At the r²SCAN level, SrSiF6 (Fm-3m) shows a volume of the conventional unit cell (32 atoms) of 555.1 Å³.

At the PET-OMat-S (machine-learned potential) level, Au2Pd2SnBi (Cmcm) shows a unit-cell volume (Z = 4) of 494.8 Å³.

According to MACE-MPA-0 (machine-learned potential), Ca2LaYGa4Ge4 (C2/m) has a cell volume V (24 atoms) of 550.8 Å³.

At the GGA-PBEsol level, VRh (Cmmm) shows a unit cell volume of 105.2 Å³ and a number of atoms in the cell of 8.

At the GGA-PBE level, Zn2SSe (Pmc21) shows a volume of the unit cell (8 atoms) of 174.2 Å³.

According to HSE, BaPdLi2 (R-3m) has a volume of the conventional unit cell (hexagonal axes, 12 atoms) of 311.4 Å³.

According to GFN1-xTB (tight binding), zinc-blende GaN has a unit cell volume of 103.3 Å³, a number of atoms in the cell of 8 and a volume per atom of 12.91 Å³.

At the vdW-DF3-opt2 level, H4NF-III shows a conventional cell volume of 34.84 Å³ and a number of atoms in the cell of 6.

At the r²SCAN level, Rb2VCl3F (Immm) (remark: not the ground state) shows a conventional cell volume (Z = 2) of 352.7 Å³.

According to r²SCAN, Rb2Au3Pb (Pmma) has a unit cell volume of 361.0 Å³ and a number of atoms in the cell of 12.

At the r²SCAN level, Sr4V4O11 (R-3m) shows a volume of the unit cell (hexagonal axes) of 746.1 Å³, a number of formula units Z of 3 and a volume per atom of 13.09 Å³.

At the GGA-PBEsol level, InAl5P2Bi4 (Cm) shows a unit cell volume of 683.5 Å³ and a number of atoms in the cell of 24.

According to vdW-DF2, CuPSe (Pmn21) has a unit cell volume (Z = 2) of 125.9 Å³ and a volume per atom of 20.98 Å³.

According to r²SCAN, SrCa2SiO5 (I4/mcm) has a conventional cell volume of 456.8 Å³ and a number of atoms in the cell of 36.

According to r2SCAN+rVV10, Sr3RhZn2 (Pnma) has a unit cell volume of 709.0 Å³, a number of formula units Z of 4 and a volume per atom of 29.54 Å³.

At the r²SCAN level, RbPdRu2O8 (C2/m) shows a volume of the conventional unit cell (Z = 2) of 380.9 Å³.

At the GGA-PBEsol level, Li2AgSbBr6 (Fm-3m) shows a unit cell volume (40 atoms) of 1307 Å³.

According to LAK, antiperovskite Ti3InN has a unit-cell volume of 76.01 Å³ and a number of formula units Z of 1.

According to Stillinger-Weber (force field), Cd4Se3S (Amm2) has a unit cell volume (16 atoms) of 469.3 Å³.

According to PBE+D3(BJ), In3GaSe4 (P1) has a cell volume V of 199.7 Å³ and a number of formula units Z of 1.

At the r²SCAN level, YTiRh2H12 (R-3m) shows a unit cell volume (hexagonal axes, Z = 3) of 354.7 Å³.

At the r²SCAN level, Mg5Zn4 (I4/mmm) shows a unit cell volume (18 atoms) of 323.2 Å³.

According to r²SCAN, ScMn2Ni3Sb3 (Imm2) has a cell volume of 319.5 Å³ and a number of atoms in the cell of 18.

At the vdW-DF-cx level, enargite-type Cu3PS4 shows a volume of the unit cell of 272.2 Å³ and a number of atoms in the cell of 16.

At the MACE-MPA-0 (machine-learned potential) level, Ta4Nb4MnFe (Cmmm) shows a volume of the unit cell (Z = 2) of 335.2 Å³.

According to BEEF-vdW, HgCl (I4/mmm) has a cell volume V of 266.5 Å³, a number of atoms in the cell of 8 and a volume per atom of 33.31 Å³.

According to r2SCAN+SOC, SrRhGe3 (I4mm) has a cell volume (10 atoms) of 201.3 Å³.

According to MACE-MPA-0 (machine-learned potential), Pd2Ag3 (C2/m) has a unit cell volume (Z = 2) of 168.4 Å³.

At the LDA level, PtCu3Sn4 (P2/m) shows a unit cell volume of 147.3 Å³ and a number of atoms in the cell of 8.

At the PET-OMat-S (machine-learned potential) level, SnSi2 (Pmna) shows a cell volume (12 atoms) of 294.5 Å³.

According to GGA-PBE, Ni2GeTi (Pmmn) has a unit cell volume (8 atoms) of 102.3 Å³.

According to PET-OMat-S (machine-learned potential), CuAl (P4/mmm) has a volume of the conventional unit cell (2 atoms) of 26.67 Å³.